Computed values

According to r2SCAN, Ca2 O8 Zr3 (space group Pm, monoclinic) has a volume of 13 Å³/atom.
According to MACE-MPA-0 (machine-learned potential), Ca2 O6 Ru1 Ti1 (space group P4/mmm, tetragonal) has a volume of 12 Å³/atom.
According to vdW-DF-cx, Br2 In1 K1 (space group Pmmn, orthorhombic) has a volume of 36 Å³/atom.
According to PBE, C3 Hf2 Ta1 (space group P-3m1, trigonal) has a volume of 12 Å³/atom.
At the r2SCAN level, Ra3Bi2O7 (space group I4/mmm) shows a volume of 18 Å³/atom.
At the r2SCAN+rVV10 level, Cs1 Ge4 Pt1 Rb2 (space group Pmmn, orthorhombic) shows a volume of 32 Å³/atom.
According to r2SCAN+U, Fe5O6 (space group C2/m) has a volume of 11 Å³/atom.
According to WC, defect chalcopyrite mercury gallium selenide (space group I-4, tetragonal) has a volume of 26 Å³/atom.